LAK gives Ta5NbN6 in P-6 a unit cell volume of 141.2 Å³ and a number of atoms in the cell of 12.
PET-MAD-S 1.6 (machine-learned potential) gives Po in Pm-3m a unit cell volume (1 atom) of 36.82 Å³.